DFT results

Compound & Space group & Method & Convex hull distance ΔE$_{hull}$ [meV atom⁻¹] & Atomization energy per atom [eV atom⁻¹] & Density of states at the Fermi energy [per eV per atom] & Unenhanced Sommerfeld coefficient γ [mJ/(mol K²)] & Crystallographic density D$_x$ [g/cm³] \\
\hline
orthorhombic GaZnMg$_{14}$ & Amm2 & DFT-r2SCAN & 39 & 1.77 & 0.35 & 13.3 & 2.31 \\